Simulation summary

A (11-20)-oriented surface of Rb2AgRhCl6 (space group No. 164) (10.4 Å film) was studied in HISS, where its calculated lowest direct bandgap equals 3.342 eV.
Within DFT-PBEsol, a (10-10)-oriented surface of La6GaSb2 (space group No. 189) (14.7 Å film) is found to have a work function Φ of 2.9 eV.
Within DFT-PBEsol, Pb3S2Se (space group No. 164) is found to have a bulk elastic modulus of 58 GPa.
MnTiO4 (space group No. 14) was studied in r²SCAN+U, where its E_above_hull equals 18 meV atom⁻¹ and its D_calc equals 4.68 g/cm³.
Ni replacing Al in Y4Al4O11 (space group No. 1) was studied in the study of a defect (r²SCAN, along one configuration coordinate), where its FWHM of the defect emission band at 300 K equals 0.66 eV and its defect Huang-Rhys factor S equals 32.0.
Within DFT-r2SCAN, Ca2Au5Ge2 (space group No. 123) is found to have a Vzz at the Ge nucleus of 7.23 ×10²¹ V/m², a η of the EFG at Ge of 0.00, a modulus of the germanium nuclear quadrupole coupling e²Qq/h of 34.2 MHz and a highest pure quadrupole resonance frequency of germanium of 5.71 MHz.
C10H18N2NiO8 (space group No. 14) was studied in r²SCAN+rVV10, where its ratio of bulk modulus to shear modulus equals 1.99, its longitudinal wave velocity equals 4.55 km/s, its shear wave velocity equals 2.49 km/s, its mean sound speed equals 2.78 km/s, its Debye temp. equals 399 K and its lower limit of lattice thermal conductivity equals 1.2 W/(m·K).
Within r²SCAN+rVV10 shifted to the HSE06 gap, KZnScCl6 (space group No. 163) is found to have a refractive index at 589 nm (E ⊥ c) of 1.77 and a refractive index for 589 nm light polarised parallel to the c-axis of 1.74.
LuOs2Si2 (space group No. 139) was studied in r²SCAN, quasi-harmonic to first order, where its αV/3 at 300 K (r2SCAN) equals 6.5 10⁻⁶/K, its mean linear CTE (300–1000 K, r2SCAN) equals 7.0 10⁻⁶/K, its mode-averaged Grüneisen parameter at 300 K calculated with the r²SCAN functional equals 1.58 and its r2SCAN thermal pressure coefficient at 300 K equals 3.61 MPa/K.
Within r²SCAN+rVV10, the interface between RuAl(110) and SrO(001) (rock salt type) (remark: this method failed a lab check: a work of adhesion's change between two substrates) is found to have a work of separation W_sep of 1.17 J/m², a metal–substrate work of adhesion Wa (not exceeding 2σ_metal) of 1.17 J/m² and a Young–Dupré contact angle of 125 °.
Within rev-vdW-DF2, Tl2BaO2 (space group No. 166) is found to have a D_calc of 8.41 g/cm³ and an E_compound − E_competing phases of -14 meV atom⁻¹.
Within DFT-r2SCAN, AgZn3(CO3)4 (space group No. 5) is found to have a root-mean-square displacement of silver atoms along a at 298 K of 0.093 Å, an rms displacement u_rms of Ag along [010] at T = 298 K of 0.103 Å, a 298 K rms displacement ⟨u_c²⟩^(1/2) of silver atoms of 0.087 Å, a root-mean-square displacement of zinc atoms along a at 298 K of 0.087 Å, an rms displacement u_rms of Zn along [010] at T = 298 K of 0.085 Å and a 298 K rms displacement ⟨u_c²⟩^(1/2) of zinc atoms of 0.085 Å.